DFT results

| formula | symmetry | system | method | median mean free path of heat carriers [nm] | thermal-conductivity-weighted median phonon group velocity [km s⁻¹] | median τph (heat carriers) [ps] |
|---|---|---|---|---|---|---|
| YAuGeS3 | Pnma | at 300 K | DFT-r2SCAN | 2.0 | 1.4 | 1.8 |
| Ni3 Se4 Tl2 | Fmmm, orthorhombic | at 300 K | DFT-r2SCAN | 2.5 | 1.1 | 2.3 |
| Ca5 Ge3 O11 | P1̄, triclinic | at 300 K | DFT-r2SCAN | 11 | 3.0 | 3.4 |
| Ge1 Mg1 O3 | P2₁/m, monoclinic | at 300 K | r2SCAN+rVV10 | 33 | 3.7 | 7.9 |